{"formula": "Nd3MnBi5", "sg": "P63/mcm", "xc": "DFT-PBE", "cell volume V (18 atoms) [Å³]": 528.1}
{"formula": "RaAsH", "sg": "No. 160", "xc": "DFT-r2SCAN", "cell volume V (hexagonal axes) [Å³]": 259.6, "number of formula units Z": 3, "volume per atom [Å³]": 28.85}
{"formula": "Ti6NbMoCo4", "sg": "I4/mmm", "xc": "N12", "cell volume V (Z = 2) [Å³]": 331.2}
{"formula": "BiAgLi2", "sg": "No. 216", "xc": "PET-OMat-S (machine-learned potential)", "cell volume V (Z = 4) [Å³]": 321.1}
{"formula": "Pt2Hf3Se10", "sg": "No. 12", "xc": "SevenNet-0+D3(BJ) (machine-learned potential)", "cell volume V [Å³]": 672.9, "number of atoms in the cell": 30}
{"formula": "Sr2(HSO4)2(SO4)", "sg": "C2/c", "xc": "r2SCAN+rVV10", "cell volume V [Å³]": 904.4, "number of atoms in the cell": 76}
{"formula": "Ni4CuAgIn6", "sg": "P2/m", "xc": "DFT-PBEsol", "cell volume V [Å³]": 213.5, "number of atoms in the cell": 12}
{"formula": "TaInMg2O6", "sg": "No. 146", "xc": "DFT-r2SCAN", "cell volume V (hexagonal axes, 30 atoms) [Å³]": 336.0}